Simulation summary

We ran vdW-DF2 on BaSbO3 (C2/m) and found that its volume of the conventional unit cell is 339.2 Å³, its number of atoms in the cell is 20 and its volume per atom is 16.96 Å³.
We ran r²SCAN+rVV10 on barium palladium chloride (BaPdCl4) (I4/mcm, No. 140) and found that its volume of the conventional unit cell is 664.1 Å³ and its number of atoms in the cell is 24.
We ran MACE-MPA-0+D3(BJ) (machine-learned potential) on scandium gallium aluminum nitride (Sc2GaAlN4) (Imm2, No. 44) and found that its volume of the conventional unit cell is 326.5 Å³ and its number of atoms in the cell is 32.
When the V-Os-Pt compound VOsPt2 (P4/mmm, No. 123) is calculated with r²SCAN, the volume of the conventional unit cell is 57.24 Å³ and the number of atoms in the cell is 4.
When gallium aluminum nitride (Ga2AlN3) (Cmc2_1, No. 36) is calculated with GGA-PBEsol, the volume of the conventional unit cell (24 atoms) is 265.6 Å³ and the volume per atom is 11.06 Å³.
When CsNb14P7S14 (P-6, No. 174) is calculated with r²SCAN+rVV10, the volume of the conventional unit cell (Z = 1) is 821.5 Å³ and the volume per atom is 22.82 Å³.
When Cs4K2SbP (P-6m2, No. 187) is calculated with HSE, the volume of the conventional unit cell (8 atoms) is 375.9 Å³ and the volume per atom is 46.99 Å³.
We ran LDA on Al2SbAs (Cmmm, No. 65) and found that its volume of the conventional unit cell (16 atoms) is 429.1 Å³ and its volume per atom is 26.82 Å³.
We ran r²SCAN on VN (P63/mmc) and found that its volume of the conventional unit cell is 34.48 Å³, its number of formula units Z is 2 and its volume per atom is 8.620 Å³.
When hafnium niobium vanadium nitride (Hf6NbVN8) (P2/m, No. 10) is calculated with MACE-MPA-0 (machine-learned potential), the volume of the conventional unit cell is 180.3 Å³ and the number of atoms in the cell is 16.
When LiYS2 (I41/amd) is calculated with r²SCAN+D3(BJ)-ATM, the volume of the conventional unit cell (16 atoms) is 324.3 Å³.
We ran GGA-PBEsol on gallium aluminum arsenide (Ga4AlAs5) (Imm2, No. 44) and found that its volume of the conventional unit cell (20 atoms) is 454.0 Å³.
We ran GGA-PBEsol on radium gallium rhenium nitride (RaGaReN4) (I-4, No. 82) and found that its volume of the conventional unit cell (Z = 2) is 258.6 Å³.
When gadolinium molybdenum oxide (Gd2MoO5) (C2/m, No. 12) is calculated with GGA-PBE, the volume of the conventional unit cell (32 atoms) is 446.7 Å³.
We ran GGA-PBE on YBO3 (P2_1/c, No. 14) and found that its volume of the conventional unit cell is 215.2 Å³ and its number of formula units Z is 4.
When silver aluminum oxide (AgAlO2) (I-4m2, No. 119) is calculated with r²SCAN, the volume of the conventional unit cell (8 atoms) is 108.9 Å³ and the volume per atom is 13.61 Å³.